{"formula": "WAlSe3S", "sg": "#38", "xc": "SevenNet-l3i5 (machine-learned potential)", "remark": "doubtful: the cell and its end members may not have kept one structure", "enthalpy of mixing ΔH_mix from the Cmmm end members WAlS4 and WAlSe4 [meV/atom]": -19.77}
{"formula": "RbZnAs", "sg": "#194", "case": "lattice fixed to that of KZnAs", "xc": "PBEsol", "remark": "doubtful", "average ε∞": 12.29, "directionally averaged long-wavelength refractive index": 3.505}
{"formula": "Rb2UI4Cl2", "sg": "#12", "xc": "r2SCAN+U", "NN U–Cl separation [angstrom]": 2.57, "NN U–I separation [angstrom]": 3.05, "NN Rb–Cl separation [angstrom]": 3.48}
{"formula": "Zr3Pd2CuZn3", "sg": "#189", "xc": "r²SCAN", "number of electrons in occupied 4d states per Zr atom": 3.2, "centre of gravity of the occupied Zr 4d states with respect to the Fermi energy [eV]": -2.21, "number of electrons in occupied 4d states per Pd atom": 9.2, "centre of gravity of the occupied Pd 4d states with respect to the Fermi energy [eV]": -4.11, "number of electrons in occupied 3d states per Cu atom": 9.7, "centre of gravity of the occupied Cu 3d states with respect to the Fermi energy [eV]": -3.34}
{"formula": "Nb3Ru4In", "sg": "#166", "xc": "r²SCAN", "density of electronic states g(E) within roughly 0.2 eV on either side of the Fermi level [states/eV per atom]": 0.999}
{"formula": "V2NiSi2", "sg": "#12", "case": "(001) surface, 7.6 Å thin film", "xc": "HSE03", "remark": "doubtful: it includes the strain energy of another functional's geometry", "E_surf [J m⁻²]": 2.6}
{"formula": "Sc2PdGa9", "sg": "#123", "xc": "r²SCAN", "ρλ figure of merit along the worst transport axis [×10⁻¹⁶ Ω m²]": 21.4}
{"formula": "amorphous Si0.55B0.45O1.775", "xc": "r2SCAN+rVV10", "remark": "a learned potential made the glass", "constant-volume specific heat (harmonic approximation, 500 K) [J g⁻¹ K⁻¹]": 1.06, "constant-volume specific heat (harmonic approximation, 600 K) [J g⁻¹ K⁻¹]": 1.14}
{"formula": "V3SbO10", "sg": "#7", "xc": "r2SCAN+rVV10", "atomic volume [Å³ per atom]": 13}
{"formula": "Ba2MgAs2", "sg": "#36", "case": "La atom occupying a Ba lattice site, position 4a, x/a = 0, y/b = 0.04, z/c = 0", "xc": "DD-RSH-CAM", "(+1/0) donor level above the valence band [eV]": 1.57, "(+1/0) donor level below the conduction band [eV]": 0.02}
{"formula": "Mg2Cd2HgTe5", "sg": "#160", "case": "at a pressure of 1.5 GPa", "xc": "r²SCAN", "remark": "without LO-TO splitting", "highest-frequency Γ mode without LO–TO splitting [1/cm]": 283}
{"formula": "CaCuSbSe3", "sg": "#11", "xc": "r²SCAN", "formation energy per atom [eV atom⁻¹]": -0.9}